Calculated properties

CsRbSrCaAs2 in Pmm2 by SOGGA (remark: doubtful: it includes the strain energy of another functional's geometry) => ΔH_mix relative to Rb2SrCaAs2 (P-4m2) and Cs2SrCaAs2 (P-4m2) 2.235 meV atom⁻¹